Simulation summary

vacancy-ordered double perovskite Cs2SnCl6 [Fm-3m, #225] by MACE-MPA-0 (machine-learned potential) → volume of the unit cell 1247 Å³, number of formula units Z 4, volume per atom 34.63 Å³
W3B2 [P4/mbm, #127] by HSE06 hybrid DFT → unit cell volume 114.0 Å³, number of formula units Z 2
FePdS2 [P-6m2, #187] by DFT (PBEsol) → volume of the conventional unit cell 58.76 Å³, number of formula units Z 1, volume per atom 14.69 Å³
zinc-blende CdS [F-43m] by r2SCAN meta-GGA → conventional cell volume 202.4 Å³, number of formula units Z 4
TiMoN2 [P-6m2, #187] by r2SCAN meta-GGA → cell volume (Z = 1) 38.83 Å³
YPt3Ga3 [R-3] by r2SCAN meta-GGA → unit-cell volume (hexagonal axes, 42 atoms) 741.7 Å³
CaYSiO3N [Pnma] by r2SCAN meta-GGA → unit cell volume 394.2 Å³, number of formula units Z 4
ordered In0.2Ga0.4Al0.4As [Imm2, #44] by PET-OMAD-S (machine-learned potential) → unit-cell volume 476.0 Å³, number of atoms in the cell 20